DFT results

PET-OMat-S (machine-learned potential) run on Ta2Be (space group I4/mcm) finished: unit cell volume = 178.8 Å³, number of atoms in the cell = 12, volume per atom = 14.90 Å³
r²SCAN+rVV10 run on B7N2P4As (space group R3m) finished: volume of the unit cell (hexagonal axes) = 433.9 Å³, number of atoms in the cell = 42
PET-MAD-S 1.6 (machine-learned potential) run on PbGeSi6 (space group P3m1) finished: unit cell volume (Z = 1) = 181.4 Å³, volume per atom = 22.68 Å³
DFT-PBE run on LiRuGa2 (space group Fm-3m) finished: unit cell volume (16 atoms) = 222.9 Å³
DFT-HSE06 run on MoNi (space group Pmma) finished: unit-cell volume = 50.89 Å³, number of atoms in the cell = 4
DFT-r2SCAN run on Tl2YOsO7 (space group Cmmm) finished: unit cell volume (22 atoms) = 289.1 Å³
PW91 run on Rb2Cu2Ti2PN3 (space group Fmm2) finished: volume of the unit cell = 764.6 Å³, number of atoms in the cell = 40
DFT-PBEsol run on ZnHfO3 (space group R-3c) finished: cell volume V (hexagonal axes) = 351.7 Å³, number of atoms in the cell = 30
r²SCAN+rVV10 run on SmI2Br (space group C2/m) finished: unit cell volume = 681.6 Å³, number of formula units Z = 4, volume per atom = 42.60 Å³
PET-OMat-S (machine-learned potential) run on Y2Pd6B (space group R-3m) (remark: doubtful) finished: unit-cell volume (hexagonal axes) = 445.7 Å³, number of formula units Z = 3
r²SCAN+SOC run on Mo2ZrCN2 (space group I4/mmm) finished: conventional cell volume = 131.6 Å³, number of formula units Z = 2
BLYP run on Sn3Ge12Si (space group P3m1) finished: volume of the unit cell = 448.8 Å³, number of formula units Z = 1
MS2 run on Mo (space group Fm-3m) finished: unit cell volume = 62.74 Å³, number of atoms in the cell = 4, volume per atom = 15.69 Å³
DFT-PBEsol run on LuNbSe4 (space group C2/c) finished: cell volume V (Z = 4) = 556.5 Å³
DFT-r2SCAN run on Hf2CuZnGe2 (space group Immm) finished: conventional cell volume = 195.6 Å³, number of formula units Z = 2, volume per atom = 16.30 Å³
PET-MAD-S 1.6 (machine-learned potential) run on WTiCSi (space group R3m) finished: unit-cell volume (hexagonal axes, Z = 3) = 154.6 Å³
r²SCAN+rVV10 run on suredaite (PbSnS3) finished: cell volume (20 atoms) = 470.6 Å³, volume per atom = 23.53 Å³
DFT-r2SCAN run on Ti7Sn3H2 (space group Cmmm) finished: unit cell volume = 366.5 Å³, number of atoms in the cell = 24, volume per atom = 15.27 Å³
EAM (force field) run on Pd2CuAg (space group C2/m) finished: volume of the conventional unit cell = 117.4 Å³, number of atoms in the cell = 8
DFT-r2SCAN run on Rb6Al3H4F11 (space group P-42m) finished: volume of the unit cell (24 atoms) = 477.8 Å³, volume per atom = 19.91 Å³
SevenNet-l3i5 (machine-learned potential) run on Ru3Al2Si (space group Cmmm) finished: cell volume V = 159.1 Å³, number of atoms in the cell = 12, volume per atom = 13.26 Å³
rSCAN run on VRh (space group Pm-3m) finished: cell volume (2 atoms) = 27.87 Å³
DFT-PBEsol run on Sr2Zn3Cd5 (space group P-4m2) finished: conventional cell volume = 234.6 Å³, number of formula units Z = 1, volume per atom = 23.46 Å³
AM05 run on Ti2RuCu (space group P4mm) finished: cell volume V (Z = 1) = 56.41 Å³
SevenNet-l3i5 (machine-learned potential) run on Zr4N2AsSb (space group P-6m2) (remark: doubtful: it relaxed to a cell whose proportions differ from the given one's by over 8%) finished: volume of the unit cell = 133.5 Å³, number of formula units Z = 1, volume per atom = 16.69 Å³
DFT-r2SCAN run on Ni3RhGe4 (space group Pm) finished: unit cell volume = 110.4 Å³, number of formula units Z = 1
DFT-HSE06 run on Sc4GaN5 (space group I4/m) finished: cell volume (20 atoms) = 219.3 Å³, volume per atom = 10.96 Å³
MACE-MPA-0 (machine-learned potential) run on ZrC2 (space group I4_1/amd) (remark: doubtful: it relaxed to a cell whose proportions differ from the given one's by over 8%) finished: volume of the conventional unit cell (Z = 4) = 192.3 Å³, volume per atom = 16.03 Å³
DFT-PBEsol run on InGaAlP3 (space group P3m1) finished: cell volume (Z = 2) = 263.1 Å³
DFT-r2SCAN run on W4GeSi5 (space group Pmma) finished: unit cell volume = 277.6 Å³, number of atoms in the cell = 20
DFT-r2SCAN run on Bi2W2O9 (space group Pbcn) finished: unit cell volume (Z = 4) = 707.2 Å³
DFT-r2SCAN run on γ-gallium finished: conventional cell volume = 730.0 Å³, number of atoms in the cell = 40